LaY₂Co (Pnma) / r2SCAN meta-GGA / Wulff shape flatness: 1.004 / Wulff area ratio A_{hkl}/A_total for the dominant form: 21 % / Wulff-shape surface energy Σγ_hkl A_hkl/ΣA_hkl: 0.97 J/m² / 5 nm particle formation energy: 0.161 eV/atom / equilibrium morphology sphericity: 0.96